First-principles data

At the r²SCAN level, Mg2NbPt3 [P4/mmm] shows a Mg–Pt nearest-neighbor distance of 2.72 Å and a Nb–Pt nearest-neighbor distance of 2.81 Å.
At the GGA-PBEsol level, Zr12MnAu3 [Fm-3] shows a mass density of 9.03 g/cm^3, a ΔE vs. competing phases of 45 meV atom⁻¹ and a total density of states (TDOS) at E$_{F}$ of 1.22 per eV per atom.